Computed values

crystal  symmetry  system  method  remark  result
NiAs2O4  P4_2/mbc, no. 135  -  r2SCAN+U  -  ρ_calc 4.70 g/cc; energy relative to competing phases -39 meV atom⁻¹
C12H4N4S3  Pna21  at 3 GPa  r2SCAN+D3(BJ)  without LO-TO splitting  highest phonon wavenumber at q = 0 (without LO–TO splitting) 3246 cm^-1
MgGaAlO4  P4_122, no. 91  Ga_{i} center  a hydrogen-like model (on r2SCAN's band mass)  a hydrogen-like estimate  donor transition level below the conduction band minimum 0.07 eV
Ti4Ta2In  C2/m, no. 12  -  r2SCAN  -  electric field gradient (EFG) V_zz at tantalum nuclei -6.20 ×10²¹ V/m²; Ta-site field-gradient asymmetry parameter 0.84; Ta quadrupolar coupling magnitude 475 MHz; highest-frequency Ta NQR line 94.0 MHz; electric field gradient (EFG) V_zz at indium nuclei 11.2 ×10²¹ V/m²; In-site field-gradient asymmetry parameter 0.16
Ni9Ge2As  P4/mmm  -  r2SCAN  -  nearest-neighbour bond length d(Ni–Ge) 2.49 angstrom; nearest-neighbour bond length d(Ni–As) 2.50 angstrom; shortest Ni–Ni distance 2.50 angstrom
La4COS2  P2/m, no. 10  -  r2SCAN  -  ρλ along the worst axis 24.5 ×10⁻¹⁶ Ω m²
Y3Fe2Ge7  P2/m, no. 10  -  r2SCAN  -  near-Fermi-level density of states (DOS, window half-width ≈ 0.4 eV) 0.543 states/eV per atom
SrBaSeTe  R3m, no. 160  -  PBEsol  -  Debye temperature from elastic constants 210.6 K
MnTaO4  P2/c, no. 13  -  r2SCAN+U  -  Néel temperature T_N 37 K; mean-field ordering temperature 64 K; Curie–Weiss θ -37 K; spin-wave bandwidth 10 meV; maximum magnon velocity 3.2 km/s; magnon velocity (minimum) 1.7 km/s
Ti2SiO5  I41/amd  -  r2SCAN  -  bulk modulus B_0 186 GPa
NbS2Cl2  C2/m, no. 12  T = 600 K  r2SCAN+rVV10  -  lattice heat conductivity 3.2 W m⁻¹ K⁻¹; lattice contribution to thermal conductivity in the isotopically pure limit 3.2 W m⁻¹ K⁻¹; lattice thermal conductivity including grain-boundary scattering (100 nm grains) 2.4 W m⁻¹ K⁻¹; lattice thermal diffusivity (D_lat) 1.7 mm²/s; constant-volume heat capacity 1.85 MJ/(m³ K); heat-capacity-weighted mean anharmonic linewidth relative to frequency (%) 2.3
orpiment (As2S3)  P2_1/c, no. 14  As_{i} center, in the growth regime where the defect forms most readily  r2SCAN+rVV10 with HSE06 band edges  further charges may be stable; From another starting structure this defect rearranged the whole cell, so a lower form exists, its energies are upper limits, and its levels may be wrong  charge-state +3 formation energy (E_F at the VB maximum) -0.70 eV; charge-state +2 formation energy (E_F at the VB maximum) -0.08 eV; charge-state +1 formation energy (E_F at the VB maximum) 0.74 eV; charge-state 0 formation energy (E_F at the VB maximum) 3.27 eV